r²SCAN run on Sc3Cu7Zn2 (R-3m) finished: Sc 3d electron count per atom (filled states) = 1.9, occupied Sc 3d band centre relative to EF = -1.97 eV, Cu 3d electron count per atom (filled states) = 9.7, occupied Cu 3d band centre relative to EF = -3.33 eV, Zn 3d electron count per atom (filled states) = 10, occupied Zn 3d band centre relative to EF = -7.61 eV
r2SCAN+rVV10 run on C12H14N4O4 (P-1) finished: N 2p electron count per atom (filled states) = 2.6, mean energy of the filled nitrogen 2p states measured from the valence band edge = -6.32 eV
r²SCAN run on ZnAu₅Ca₆ (#71) finished: Au 5d electron count per atom (filled states) = 9.9, occupied Au 5d band centre relative to EF = -4.70 eV, Zn 3d electron count per atom (filled states) = 10, occupied Zn 3d band centre relative to EF = -7.33 eV
r²SCAN run on W₄TaGe₂Si₈ (#139) finished: Ge 4p electron count per atom (filled states) = 2.7, occupied Ge 4p band centre relative to EF = -4.37 eV, Si 3p electron count per atom (filled states) = 2.7, occupied Si 3p band centre relative to EF = -4.98 eV
r²SCAN run on Ru₅WTa₂B₂ (#127) finished: B 2p electron count per atom (filled states) = 2.5, occupied B 2p band centre relative to EF = -5.07 eV
r2SCAN+rVV10 run on Zn4Te3Se (P-43m) finished: Zn 3d electron count per atom (filled states) = 10, mean energy of the filled zinc 3d states measured from the valence band edge = -6.86 eV, Te 5s electron count per atom (filled states) = 1.9, mean energy of the filled tellurium 5s states measured from the valence band edge = -11.15 eV, Te 5p electron count per atom (filled states) = 5.1, mean energy of the filled tellurium 5p states measured from the valence band edge = -2.41 eV
r2SCAN+rVV10 run on AgPd2AuF8 (P-1) finished: F 2p electron count per atom (filled states) = 5.6, mean energy of the filled fluorine 2p states measured from the valence band edge = -4.74 eV
r2SCAN+rVV10 run on AmICl (#62) finished: Am 6d electron count per atom (filled states) = 1.3, Am 5f electron count per atom (filled states) = 7.0, mean energy of the filled americium 5f states measured from the valence band edge = -0.19 eV, I 5p electron count per atom (filled states) = 5.2, mean energy of the filled iodine 5p states measured from the valence band edge = -3.99 eV, Cl 3p electron count per atom (filled states) = 5.3
r²SCAN run on Gd2SiO5 (C2/c) finished: Gd 5d electron count per atom (filled states) = 1.1, mean energy of the filled gadolinium 5d states measured from the valence band edge = -2.41 eV, Gd 4f electron count per atom (filled states) = 7.1, mean energy of the filled gadolinium 4f states measured from the valence band edge = -2.02 eV, Si 3p electron count per atom (filled states) = 0.9, mean energy of the filled silicon 3p states measured from the valence band edge = -3.86 eV
r²SCAN run on Pb₃TeO₄I₂ (#38) finished: Pb 6s electron count per atom (filled states) = 1.9, mean energy of the filled lead 6s states measured from the valence band edge = -6.12 eV, Pb 6p electron count per atom (filled states) = 1.1, mean energy of the filled lead 6p states measured from the valence band edge = -3.15 eV, Te 5s electron count per atom (filled states) = 1.4, mean energy of the filled tellurium 5s states measured from the valence band edge = -9.21 eV
r2SCAN+rVV10 run on In₂S₅ (#9) finished: In 5s electron count per atom (filled states) = 1.0, mean energy of the filled indium 5s states measured from the valence band edge = -6.22 eV, In 5p electron count per atom (filled states) = 1.5, S 3p electron count per atom (filled states) = 4.4, mean energy of the filled sulfur 3p states measured from the valence band edge = -3.02 eV
r²SCAN run on Sn₂RhNi (#164) finished: Ni 3d electron count per atom (filled states) = 8.9, occupied Ni 3d band centre relative to EF = -1.95 eV, Rh 4d electron count per atom (filled states) = 8.5, occupied Rh 4d band centre relative to EF = -2.53 eV, Sn 5s electron count per atom (filled states) = 1.5, occupied Sn 5s band centre relative to EF = -7.53 eV
r2SCAN+rVV10 run on Au2GaTa2Se4 (P3m1) finished: Au 5d electron count per atom (filled states) = 9.6, occupied Au 5d band centre relative to EF = -4.43 eV, Ga 4s electron count per atom (filled states) = 1.3, occupied Ga 4s band centre relative to EF = -6.73 eV, Ga 4p electron count per atom (filled states) = 2.2, occupied Ga 4p band centre relative to EF = -4.31 eV
r2SCAN+rVV10 run on SnPuBr₅ (#11) finished: Br 4p electron count per atom (filled states) = 5.3, mean energy of the filled bromine 4p states measured from the valence band edge = -2.65 eV
r²SCAN run on Ga₈ZnY₂ (#123) finished: Y 4d electron count per atom (filled states) = 2.4, occupied Y 4d band centre relative to EF = -2.89 eV, Zn 3d electron count per atom (filled states) = 9.9, occupied Zn 3d band centre relative to EF = -8.29 eV, Ga 4s electron count per atom (filled states) = 1.2, occupied Ga 4s band centre relative to EF = -6.16 eV
r²SCAN run on L21 AlNbRu₂ finished: Ru 4d electron count per atom (filled states) = 7.4, occupied Ru 4d band centre relative to EF = -2.88 eV, Nb 4d electron count per atom (filled states) = 3.9, occupied Nb 4d band centre relative to EF = -3.50 eV, Al 3p electron count per atom (filled states) = 2.1, occupied Al 3p band centre relative to EF = -3.70 eV
r²SCAN run on Tl2HgCdF6 (C2/m) finished: Tl 6s electron count per atom (filled states) = 1.9, mean energy of the filled thallium 6s states measured from the valence band edge = -1.94 eV, Tl 6p electron count per atom (filled states) = 0.4, mean energy of the filled thallium 6p states measured from the valence band edge = -2.71 eV, Hg 5d electron count per atom (filled states) = 9.9, mean energy of the filled mercury 5d states measured from the valence band edge = -4.03 eV
r²SCAN run on Ca4SiP4 (P-43n) finished: Si 3p electron count per atom (filled states) = 2.6, P 3p electron count per atom (filled states) = 4.6, mean energy of the filled phosphorus 3p states measured from the valence band edge = -1.61 eV
r2SCAN+rVV10 run on CePb₃Tl₂Se₆ (#12) finished: Ce 5d electron count per atom (filled states) = 2.1, Ce 4f electron count per atom (filled states) = 1.0, mean energy of the filled cerium 4f states measured from the valence band edge = -1.00 eV, Se 4p electron count per atom (filled states) = 4.5, mean energy of the filled selenium 4p states measured from the valence band edge = -2.12 eV
r²SCAN run on La4MnOS6 (P63mc) finished: La 5d electron count per atom (filled states) = 1.6, mean energy of the filled lanthanum 5d states measured from the valence band edge = -3.16 eV, La 4f electron count per atom (filled states) = 0.2, mean energy of the filled lanthanum 4f states measured from the valence band edge = -1.92 eV, Mn 3d electron count per atom (filled states) = 5.3, mean energy of the filled manganese 3d states measured from the valence band edge = -2.72 eV
r2SCAN+rVV10 run on Ta₃TeBr₇ (#8) finished: Br 4p electron count per atom (filled states) = 5.2, mean energy of the filled bromine 4p states measured from the valence band edge = -4.00 eV
r²SCAN run on SnHfLa (#129) finished: Sn 5s electron count per atom (filled states) = 1.3, occupied Sn 5s band centre relative to EF = -7.43 eV, Sn 5p electron count per atom (filled states) = 3.1, occupied Sn 5p band centre relative to EF = -2.05 eV
r²SCAN run on Nb₃TaS₆ (#182) finished: Ta 5d electron count per atom (filled states) = 3.9, Nb 4d electron count per atom (filled states) = 4.2, mean energy of the filled niobium 4d states measured from the valence band edge = -3.58 eV, S 3p electron count per atom (filled states) = 4.4, mean energy of the filled sulfur 3p states measured from the valence band edge = -4.70 eV
r²SCAN run on La3Au4Ge4 (C2/m) finished: Ge 4s electron count per atom (filled states) = 1.4, occupied Ge 4s band centre relative to EF = -8.80 eV, Ge 4p electron count per atom (filled states) = 3.1, occupied Ge 4p band centre relative to EF = -2.95 eV
r²SCAN run on Nb2Ru5SnB2 (P4/mbm) finished: Nb 4d electron count per atom (filled states) = 3.9, occupied Nb 4d band centre relative to EF = -2.75 eV, Ru 4d electron count per atom (filled states) = 7.3, occupied Ru 4d band centre relative to EF = -2.93 eV, Sn 5s electron count per atom (filled states) = 1.2, occupied Sn 5s band centre relative to EF = -8.90 eV
r²SCAN run on NbLaSr₂N₄ (#31) finished: N 2p electron count per atom (filled states) = 4.3, mean energy of the filled nitrogen 2p states measured from the valence band edge = -1.51 eV
r2SCAN+rVV10 run on VNi₂Te₃ (#11) finished: Ni 3d electron count per atom (filled states) = 8.9, occupied Ni 3d band centre relative to EF = -2.08 eV, V 3d electron count per atom (filled states) = 3.9, occupied V 3d band centre relative to EF = -1.87 eV, Te 5s electron count per atom (filled states) = 1.8, occupied Te 5s band centre relative to EF = -11.68 eV
r2SCAN+rVV10 run on C6H6N2O (P21/c) finished: N 2p electron count per atom (filled states) = 3.9, mean energy of the filled nitrogen 2p states measured from the valence band edge = -4.10 eV
r2SCAN+rVV10 run on La3CSe2 (C2/c) finished: La 5d electron count per atom (filled states) = 1.9, La 4f electron count per atom (filled states) = 0.2, occupied La 4f band centre relative to EF = -2.35 eV, C 2p electron count per atom (filled states) = 3.1, occupied C 2p band centre relative to EF = -1.62 eV, Se 4p electron count per atom (filled states) = 4.5
r2SCAN+rVV10 run on C6H16FeN2O6P2 (P-1) finished: N 2p electron count per atom (filled states) = 3.0, mean energy of the filled nitrogen 2p states measured from the valence band edge = -6.15 eV, H 1s electron count per atom (filled states) = 0.5, mean energy of the filled hydrogen 1s states measured from the valence band edge = -6.35 eV, Fe 3d electron count per atom (filled states) = 6.7, mean energy of the filled iron 3d states measured from the valence band edge = -1.61 eV
r²SCAN run on Al₂TiZr (#123) finished: Zr 4d electron count per atom (filled states) = 3.2, occupied Zr 4d band centre relative to EF = -1.82 eV, Ti 3d electron count per atom (filled states) = 3.0, occupied Ti 3d band centre relative to EF = -1.36 eV, Al 3p electron count per atom (filled states) = 2.3, occupied Al 3p band centre relative to EF = -2.81 eV
r²SCAN run on ScAuGeS₃ (#63) finished: Au 5d electron count per atom (filled states) = 9.5, mean energy of the filled gold 5d states measured from the valence band edge = -4.18 eV, Sc 3d electron count per atom (filled states) = 1.6, Ge 4s electron count per atom (filled states) = 1.8, mean energy of the filled germanium 4s states measured from the valence band edge = -7.17 eV, Ge 4p electron count per atom (filled states) = 1.9